Computed values

When La2Si3O9 (C2/m) is calculated with r2SCAN, the K/G is 2.03, the longitudinal wave velocity is 7.24 km/s, the shear sound velocity is 3.95 km/s, the mean acoustic wave velocity is 4.41 km/s, the θ_D is 586 K and the glass limit of κ_lat is 1.7 W/mK.

We ran r2SCAN on Pd4Pt5Zn4 (I4/m, #87) (remark: metallic, and in good metals electrons carry most of the heat) and found that its K/G is 3.42, its longitudinal wave velocity is 4.34 km/s, its shear sound velocity is 1.99 km/s, its mean acoustic wave velocity is 2.24 km/s, its θ_D is 273 K and its glass limit of κ_lat is 0.78 W/mK.

We ran r2SCAN on LaYAg2 (P4/mmm, #123) (remark: metallic, and in good metals electrons carry most of the heat) and found that its K/G is 2.95, its longitudinal wave velocity is 3.56 km/s, its shear sound velocity is 1.72 km/s, its mean acoustic wave velocity is 1.93 km/s, its θ_D is 195 K and its glass limit of κ_lat is 0.45 W/mK.

We ran r2SCAN+U on ludwigite Ni5SnO4(BO3)2 and found that its K/G is 2.20, its longitudinal wave velocity is 7.19 km/s, its shear sound velocity is 3.83 km/s, its mean acoustic wave velocity is 4.28 km/s, its θ_D is 596 K and its glass limit of κ_lat is 1.8 W/mK.

When Sn3Se2S (P-3m1, #164) is calculated with r2SCAN+rVV10 (remark: metallic, and in good metals electrons carry most of the heat), the K/G is 1.73, the longitudinal wave velocity is 4.16 km/s, the shear sound velocity is 2.38 km/s, the mean acoustic wave velocity is 2.64 km/s, the θ_D is 266 K and the glass limit of κ_lat is 0.57 W/mK.

We ran r2SCAN on Ba5AgIn4 (P4/mmm, #123) (remark: metallic, and in good metals electrons carry most of the heat) and found that its K/G is 1.76, its longitudinal wave velocity is 2.82 km/s, its shear sound velocity is 1.60 km/s, its mean acoustic wave velocity is 1.78 km/s, its θ_D is 158 K and its glass limit of κ_lat is 0.30 W/mK.

When LiHF2 (R-3m) is calculated with r2SCAN, the K/G is 3.01, the longitudinal wave velocity is 5.90 km/s, the shear sound velocity is 2.83 km/s, the mean acoustic wave velocity is 3.18 km/s, the θ_D is 468 K and the glass limit of κ_lat is 1.6 W/mK.

We ran r2SCAN on Gd2SCl4 (C2/c, #15) and found that its K/G is 2.29, its longitudinal wave velocity is 4.10 km/s, its shear sound velocity is 2.15 km/s, its mean acoustic wave velocity is 2.41 km/s, its θ_D is 249 K and its glass limit of κ_lat is 0.56 W/mK.

When Nb2WSe2S4 (Cm, #8) is calculated with r2SCAN+rVV10 (remark: metallic, and in good metals electrons carry most of the heat), the K/G is 1.71, the longitudinal wave velocity is 3.93 km/s, the shear sound velocity is 2.25 km/s, the mean acoustic wave velocity is 2.50 km/s, the θ_D is 274 K and the glass limit of κ_lat is 0.64 W/mK.

When (NH4)2SnCl6 (Fm-3m) is calculated with r2SCAN+rVV10, the K/G is 1.91, the longitudinal wave velocity is 3.84 km/s, the shear sound velocity is 2.13 km/s, the mean acoustic wave velocity is 2.38 km/s, the θ_D is 291 K and the glass limit of κ_lat is 0.76 W/mK.

When ScCoPtAl (F-43m) is calculated with r2SCAN (remark: metallic, and in good metals electrons carry most of the heat), the K/G is 2.00, the longitudinal wave velocity is 5.26 km/s, the shear sound velocity is 2.88 km/s, the mean acoustic wave velocity is 3.21 km/s, the θ_D is 389 K and the glass limit of κ_lat is 1.0 W/mK.

When Sc6AuGa5 (Cmmm) is calculated with r2SCAN (remark: metallic, and in good metals electrons carry most of the heat), the K/G is 2.70, the longitudinal wave velocity is 4.71 km/s, the shear sound velocity is 2.34 km/s, the mean acoustic wave velocity is 2.63 km/s, the θ_D is 294 K and the glass limit of κ_lat is 0.74 W/mK.